According to r2SCAN+rVV10, Rb$_2$Na$_3$Br$_5$ (C2/m) has a Na–Br nearest-neighbor distance of 2.83 Å and a Rb–Br nearest-neighbor distance of 3.38 Å.